r2SCAN+rVV10 run on P6/mmm LaGa2(10-12) on Fm-3m PbSe(100) finished: shortest distance across = 2.77 Å
r2SCAN run on chalcopyrite silver indium disulfide finished: energy above hull = 0.0 meV/atom, cohesive energy = 3.37 eV/atom, density = 4.84 g/cm³ [expt.: density 4.97 g/cm³ (chalcopyrite)]
PBEsol run on InAg₆Al [P4/mmm, #123] (remark: doubtful: two programs disagree under PBEsol) finished: refractive index at 193 nm = 0.980
r2SCAN run on SrCa2In2Ge [Cmcm] finished: bulk modulus = 37 GPa
r2SCAN run on BaAg₂Te₂ [I4/mmm, #139] finished: formation energy = -0.89 eV per atom
r2SCAN+rVV10 run on Ba₂P₇I [P2₁/m, #11] finished: rms displacement along one axis at 298 K (Ba) = 0.117 Å, rms displacement along one axis at 298 K (P) = 0.116 Å, rms displacement along one axis at 298 K (I) = 0.119 Å
r2SCAN+rVV10 with HSE06 band edges run on lithium aluminum amide (LiAl(NH₂)₄) [P2₁/c, #14], substitutional Tm impurity at the Li site (TmLi) (remark: further charges may be stable) finished: zero phonon line (hole capture at charge +1) = 3.32 eV, relaxation energy (hole capture at charge +1) = 0.75 eV, mean phonon energy (hole capture at charge +1) = 88 meV, classical barrier to nonradiative capture (hole capture at charge +1) = 2.21 eV, emission peak if radiative (hole capture at charge +1) = 2.57 eV, emission width at 300 K (hole capture at charge +1) = 0.62 eV
r2SCAN run on Na3LiBi2O6 [C2/m] finished: net magnetic moment = 0.00 μB per atom
r2SCAN+rVV10 run on SnSiP [Cmcm, #63] finished: plasma frequency = 4.45 eV, rms Fermi velocity = 10.4 ×10⁵ m/s, resistivity times mean free path = 27.4 ×10⁻¹⁶ Ω m², lowest plasma frequency = 1.38 eV, highest plasma frequency = 6.52 eV, resistivity times mean free path along best axis = 13.6 ×10⁻¹⁶ Ω m²
HSE06 run on Ba₃CaO₄ [R3̄m, #166] finished: volume = 19.2 Å³ per atom
r2SCAN run on YPt₂Ag [I4/mmm, #139] finished: reflectance (450 nm) = 54 %, reflectance (550 nm) = 58 %, reflectance (633 nm) = 57 %, reflectance (650 nm) = 57 %
r2SCAN run on LuNbOs₂ [P4/mmm, #123] finished: electrons per atom (filled shells, Os 5d) = 7.0, band centre from the Fermi level (filled shells, Os 5d) = -3.04 eV
MACE-MPA-0 (machine-learned potential) run on EuRhSi₃ [I4mm, #107], (100) surface, 6.2 Å thick film finished: surface energy = 1.03 J/m²
r2SCAN+rVV10 run on PbSe(110)/Cu₂SnS₃(010) finished: work of separation = 0.63 J/m², shortest distance across = 2.63 Å, interface dipole = -1.13 eV
r2SCAN run on Mg6ZnIn5 [P2/m] finished: interband ε2 (0.5 eV) = 35, interband ε2 (0.75 eV) = 13, interband ε2 (1 eV) = 13, interband ε2 (1.25 eV) = 35, interband ε2 (1.5 eV) = 20, interband ε2 (2 eV) = 33
r2SCAN run on Ag2GeP2 [I-42d] finished: absorption of a small sphere in water (400 to 700 nm) = 4.8 μm²/μm³, absorption of a small sphere in water (700 to 1350 nm) = 0.33 μm²/μm³
r2SCAN run on Ca₂AuSi₃ [Fmmm, #69] finished: permittivity at 633 nm (ε1) = 16, permittivity at 633 nm (ε2) = 11
r2SCAN run on Hf₂TiRh₃ [Immm, #71] finished: shear modulus = 68.5 GPa, Young's modulus = 184 GPa, Poisson ratio = 0.34, density = 11.8 g/cm³, hydrostatic bulk modulus = 192 GPa, universal anisotropy index = 0.56
r2SCAN+U run on TaVO₄ [P2₁/c, #14], absolute temperature 600 K finished: cubic forces at classical thermal displacements percent of harmonic = 22, four phonon percent of heat carrying phonons scattering = 15, tunnelling percent of conductivity = 13
r2SCAN+rVV10 run on LiAg₂YBr₆ [R3̄, #148] finished: volume = 26.9 Å³ per atom
r2SCAN+rVV10 run on Zr₃Te₄ [C2/m, #12] finished: colour CIELAB (L*) = 64, colour CIELAB (a*) = -1, colour CIELAB (b*) = -4, colour CIELAB (C*) = 4
r2SCAN run on HfTi₄Ru [C2/m, #12] finished: interband ε2 (3 eV) = 20, interband ε2 (5 eV) = 11
r2SCAN run on titanium (Ti) [P6₃/mmc, #194], vacancy-mediated Sn diffusion on the Ti sublattice, hcp finished: migration barrier (within the (0 0 1) plane) = 0.67 eV, top of the highest hop in which the guest moves = 0.66 eV, upper bound on the migration barrier (in all three dimensions) = 0.94 eV, activation energy of diffusion = 2.81 eV, vacancy formation energy = 2.34 eV, solute-vacancy binding energy (positive if they attract) = 0.20 eV [expt.: Ti (β, Im-3m): activation energy of diffusion 1.3703 eV (for Sn, below about 1200 C, radioactive tracer)]
r2SCAN run on ScAuGaAl [Pmmm, #47] finished: mean Bader basin volume (Sc) = 10.8 Å³, mean Bader basin volume (Au) = 25.9 Å³, mean Bader basin volume (Ga) = 18.9 Å³, mean Bader basin volume (Al) = 13.4 Å³
r2SCAN shifted to the HSE06 gap run on ThZnAsN [R-3m] finished: refractive index at 589 nm (across c) = 3.55, refractive index at 589 nm (along c) = 3.67
r2SCAN with spin–orbit coupling run on BiSbTe [Pnma], holes (remark: The undoped crystal's own electrons and holes change the coefficient by 10 μV/K or more up to 10²⁰ per cm³ at 300 K, up to 10²⁰ at 600 K and up to 10²¹ at 900 K, and the second set's often at heavier doping and lower temperature too. Those values, of which some even have their sign reversed, hang on the overlap, and on giving electrons and holes the same relaxation time. r2SCAN can close a real gap. HSE06 gives these bands no gap) finished: Seebeck coefficient at 600 K (doping 1e+18 per cm³) = -21 μV/K, Seebeck coefficient at 600 K (doping 1e+19 per cm³) = -17 μV/K, Seebeck coefficient at 600 K (doping 1e+20 per cm³) = 16 μV/K, Seebeck coefficient at 600 K (doping 1e+21 per cm³) = 45 μV/K
r2SCAN+rVV10 run on Eu2PBr [R-3m] finished: absorption of a small sphere in water (400 to 700 nm) = 9.3 μm²/μm³, absorption of a small sphere in water (700 to 1350 nm) = 8.5 μm²/μm³
r2SCAN+U and HSE06 run on Sc2Ti4O9 [Cc] finished: electronic permittivity = 4.99, ionic permittivity = 12.9, refractive index = 2.23, birefringence = 0.050, reflectance below the gap = 0.146, electronic polarisability = 22.8 Å³ per formula unit
r2SCAN run on Gd₃GaC [Pm3̄m, #221] finished: lowest optical phonon at the zone centre (negative if imaginary) = 53.81 cm⁻¹
HSE06 run on C₄H₈Cl₂O [C2/c, #15] finished: computed band gap = 5.50 eV
r2SCAN+rVV10 shifted to the HSE06 gap run on KLi2CuI4 [I-42m] finished: onset of direct absorption at 1 per μm = 4.11 eV, computed onset above band gap = 0.04 eV, onset of direct absorption at 10 per μm = 4.74 eV, direct absorption at 589 nm = 0.00 per μm, efficiency of an ideal solar cell 0.5 μm thick by direct absorption = 0.0 %
r2SCAN run on Mn₂Pt₂Al [I4/mmm, #139], (107) surface finished: surface energy = 1.44 J/m²